compound, symmetry, case, theory, result, lab value
Sc6As2P3Te, "C2/m, #12", -, r2SCAN meta-GGA, ΔE_hull 25 meV per atom; E_coh per atom 5.14 eV atom⁻¹; DOS at the Fermi level 0.19 per eV per atom; bare linear specific-heat coefficient γ_b 5.4 mJ/(mol K²); volumetric mass density 4.35 g/cc; formation energy per atom including spin-orbit coupling -1.615 eV atom⁻¹, -
Al3Rh2Ti, "P4/mmm, #123", -, r2SCAN meta-GGA, ΔE_hull 46 meV per atom; E_coh per atom 5.30 eV atom⁻¹; DOS at the Fermi level 0.29 per eV per atom; bare linear specific-heat coefficient γ_b 4.08 mJ/(mol K²); volumetric mass density 6.51 g/cc, -
NbHoSr2O6, "P21/c, #14", -, r2SCAN meta-GGA, isochoric molar heat capacity at 50 K 42 J/(mol K); isochoric molar heat capacity at 100 K 102 J/(mol K); isochoric molar heat capacity at 200 K 172 J/(mol K); isochoric molar heat capacity at 298 K 205 J/(mol K); isochoric molar heat capacity at 600 K 236 J/(mol K); isochoric molar heat capacity at 1000 K 244 J/(mol K), -
NbWS4, "P-6m2, #187", -, PBEsol+DMFT, Sommerfeld coefficient γ 6.882 mJ/(mol K²), -
Zn6Ti2Sc, "P6/mmm, #191", -, PBEsol+DMFT, Sommerfeld coefficient γ 25.731 mJ/(mol K²), -
SrAsF5, "Pbcm, #57", -, r2SCAN meta-GGA, isochoric molar heat capacity at 50 K 39.9 J/(mol K); isochoric molar heat capacity at 100 K 84.7 J/(mol K); isochoric molar heat capacity at 200 K 133.0 J/(mol K); isochoric molar heat capacity at 298 K 151.9 J/(mol K); isochoric molar heat capacity at 600 K 168.0 J/(mol K); isochoric molar heat capacity at 1000 K 172.2 J/(mol K), -
PdYbP, "I41md, #109", -, r2SCAN meta-GGA, ΔE_hull 20 meV per atom; E_coh per atom 4.39 eV atom⁻¹; DOS at the Fermi level 1.14 per eV per atom; bare linear specific-heat coefficient γ_b 8.10 mJ/(mol K²); volumetric mass density 9.00 g/cc; formation energy per atom including spin-orbit coupling -1.236 eV atom⁻¹, -
Ag4BaSb2, "P42/mnm, #136", -, r2SCAN meta-GGA, ΔE_hull 46 meV per atom; E_coh per atom 3.03 eV atom⁻¹; DOS at the Fermi level 0.22 per eV per atom; bare linear specific-heat coefficient γ_b 3.64 mJ/(mol K²); volumetric mass density 7.93 g/cc; formation energy per atom including spin-orbit coupling -0.370 eV atom⁻¹, -
ScH2Br, "R-3m, #166", -, r2SCAN+rVV10, isochoric molar heat capacity at 50 K 12.0 J/(mol K); isochoric molar heat capacity at 100 K 30.0 J/(mol K); isochoric molar heat capacity at 200 K 46.4 J/(mol K); isochoric molar heat capacity at 298 K 57.2 J/(mol K); isochoric molar heat capacity at 600 K 80.0 J/(mol K); isochoric molar heat capacity at 1000 K 91.2 J/(mol K), -
AgCu3, "P4/mmm, #123", -, r2SCAN meta-GGA, ΔE_hull 80 meV per atom; E_coh per atom 3.56 eV atom⁻¹; DOS at the Fermi level 0.28 per eV per atom; bare linear specific-heat coefficient γ_b 2.64 mJ/(mol K²); volumetric mass density 9.58 g/cc, -
Mo3W4V, "Immm, #71", -, r2SCAN meta-GGA, ΔE_hull 6 meV per atom; E_coh per atom 6.74 eV atom⁻¹; DOS at the Fermi level 0.43 per eV per atom; bare linear specific-heat coefficient γ_b 8.08 mJ/(mol K²); volumetric mass density 14.42 g/cc; formation energy per atom including spin-orbit coupling -0.048 eV atom⁻¹, -
Zr6C5, "C2/m, #12", element: C, "r2SCAN, harmonic, at constant volume", harmonic vibrational heat capacity at 298 K calculated with r2SCAN 212 J/(mol K), -
Co6Mn5Sb, "Immm, #71", -, r2SCAN meta-GGA, ΔE_hull 38 meV per atom; E_coh per atom 4.06 eV atom⁻¹; DOS at the Fermi level 0.58 per eV per atom; bare linear specific-heat coefficient γ_b 16.4 mJ/(mol K²); volumetric mass density 8.59 g/cc; formation energy per atom including spin-orbit coupling -0.142 eV atom⁻¹, -
hexagonal lithium manganese borate (LiMnBO3), -, -, r2SCAN+U, entropy of lattice vibrations at 50 K 4.8 J/(mol K); entropy of lattice vibrations at 100 K 19.8 J/(mol K); entropy of lattice vibrations at 200 K 58.2 J/(mol K); entropy of lattice vibrations at 298 K 92.4 J/(mol K); entropy of lattice vibrations at 600 K 173.4 J/(mol K); entropy of lattice vibrations at 1000 K 242.4 J/(mol K), -
PtNbSSe3, "P3m1, #156", -, PBEsol+DMFT, Sommerfeld coefficient γ 8.400 mJ/(mol K²), -
Ba7Ge6, Pnma, -, r2SCAN meta-GGA, ΔE_hull 10 meV per atom; E_coh per atom 3.58 eV atom⁻¹; DOS at the Fermi level 0.59 per eV per atom; bare linear specific-heat coefficient γ_b 17.9 mJ/(mol K²); volumetric mass density 5.06 g/cc, -
Ti2NiAl3, P63/mmc, "(10-10) surface, 8.8 Å film", PBEsol+DMFT, Sommerfeld coefficient γ 25.314 mJ/(mol K²), -
Pt2Ni2Ti, "P2/m, #10", 1/1 superlattice, PBEsol+DMFT, Sommerfeld coefficient γ 27.215 mJ/(mol K²), -
Ni2CoTe2, "Ibam, #72", "(010) facet, thickness t = 5.2 Å", PBEsol+DMFT, Sommerfeld coefficient γ 28.125 mJ/(mol K²), -
W3La2Si4, "P21/c, #14", -, r2SCAN meta-GGA, ΔE_hull 143 meV per atom; E_coh per atom 5.94 eV atom⁻¹; DOS at the Fermi level 0.37 per eV per atom; bare linear specific-heat coefficient γ_b 7.74 mJ/(mol K²); volumetric mass density 9.61 g/cc; formation energy per atom including spin-orbit coupling -0.327 eV atom⁻¹, -
BaPd2SnSb, P4/nmm, -, r2SCAN meta-GGA, ΔE_hull 0.0 meV per atom; E_coh per atom 4.04 eV atom⁻¹; DOS at the Fermi level 0.50 per eV per atom; bare linear specific-heat coefficient γ_b 5.85 mJ/(mol K²); volumetric mass density 8.05 g/cc; formation energy per atom including spin-orbit coupling -0.826 eV atom⁻¹, -
AlFeLa3S7, "P63, #173", -, r2SCAN meta-GGA, isochoric molar heat capacity at 50 K 77 J/(mol K); isochoric molar heat capacity at 100 K 169 J/(mol K); isochoric molar heat capacity at 200 K 248 J/(mol K); isochoric molar heat capacity at 298 K 274 J/(mol K); isochoric molar heat capacity at 600 K 293 J/(mol K); isochoric molar heat capacity at 1000 K 296 J/(mol K), -
magnesium hafnate (MgHfO3), "R3c, #161", -, PET-OMAD-S (machine-learned potential), lowest q = 0 optical phonon frequency ν_opt (minus sign if imaginary) 154.9 1/cm; mean linear thermal expansivity at 300 K 8.330 ×10⁻⁶ K⁻¹; overall Grueneisen parameter (T = 300 K) 1.428; C_p at 300 K 97.10 J/(mol K); S(298.15 K) 90.30 J/(mol K), -
Au6Mg5Ca, "P2/m, #10", -, r2SCAN meta-GGA, ΔE_hull 29 meV per atom; E_coh per atom 3.22 eV atom⁻¹; DOS at the Fermi level 0.28 per eV per atom; bare linear specific-heat coefficient γ_b 8.0 mJ/(mol K²); volumetric mass density 10.02 g/cc; formation energy per atom including spin-orbit coupling -0.626 eV atom⁻¹, -
Fe3Mn, "P63/mmc, #194", -, r2SCAN meta-GGA, ΔE_hull 164 meV per atom; E_coh per atom 4.14 eV atom⁻¹; DOS at the Fermi level 0.86 per eV per atom; bare linear specific-heat coefficient γ_b 8.08 mJ/(mol K²); volumetric mass density 7.65 g/cc, -
Hf2ZrNi2Pt2As4, Pm, -, r2SCAN meta-GGA, ΔE_hull 88 meV per atom; E_coh per atom 5.44 eV atom⁻¹; DOS at the Fermi level 0.22 per eV per atom; bare linear specific-heat coefficient γ_b 5.7 mJ/(mol K²); volumetric mass density 11.14 g/cc; formation energy per atom including spin-orbit coupling -0.836 eV atom⁻¹, -
CuAg2AsS4, "I-4, #82", -, r2SCAN meta-GGA, entropy of lattice vibrations at 50 K 56.0 J/(mol K); entropy of lattice vibrations at 100 K 121.6 J/(mol K); entropy of lattice vibrations at 200 K 223.2 J/(mol K); entropy of lattice vibrations at 298 K 293.6 J/(mol K); entropy of lattice vibrations at 600 K 427.2 J/(mol K); entropy of lattice vibrations at 1000 K 528.0 J/(mol K), -
Ti6NiPd5, C2/m, -, r2SCAN meta-GGA, ΔE_hull 33 meV per atom; E_coh per atom 4.94 eV atom⁻¹; DOS at the Fermi level 0.81 per eV per atom; bare linear specific-heat coefficient γ_b 22.8 mJ/(mol K²); volumetric mass density 8.06 g/cc, -
CuPt9Pd2, "P4/mmm, #123", -, r2SCAN meta-GGA, ΔE_hull 4 meV per atom; E_coh per atom 5.33 eV atom⁻¹; DOS at the Fermi level 1.43 per eV per atom; bare linear specific-heat coefficient γ_b 40.3 mJ/(mol K²); volumetric mass density 18.86 g/cc; formation energy per atom including spin-orbit coupling -0.064 eV atom⁻¹, -
U6Co, I4/mcm, -, r2SCAN meta-GGA, ΔE_hull 40 meV per atom; E_coh per atom 5.36 eV atom⁻¹; DOS at the Fermi level 1.64 per eV per atom; bare linear specific-heat coefficient γ_b 27.09 mJ/(mol K²); volumetric mass density 18.32 g/cc; formation energy per atom including spin-orbit coupling -0.027 eV atom⁻¹, "Sommerfeld coefficient 126 mJ/(mol K²), density 17.7 g/cm³"
Sn4CuAuCo2, "P-3m1, #164", -, PBEsol+DMFT, Sommerfeld coefficient γ 15.296 mJ/(mol K²), -
Al2Zn2S5, "P21, #4", -, r2SCAN meta-GGA, entropy of lattice vibrations at 50 K 19.8 J/(mol K); entropy of lattice vibrations at 100 K 68.4 J/(mol K); entropy of lattice vibrations at 200 K 161.1 J/(mol K); entropy of lattice vibrations at 298 K 233.1 J/(mol K); entropy of lattice vibrations at 600 K 378.0 J/(mol K); entropy of lattice vibrations at 1000 K 490.5 J/(mol K), -